We ran DFT-PBEsol on the (116) surface of yttrium copper germanide (YCu2Ge2) (space group I4/mmm) and found that its work function Φ is 4.0 eV.
We ran DFT-PBEsol on the (11-20) surface of CoOsF6 (space group R-3) (7.8 Å film) and found that its work function Φ is 6.7 eV.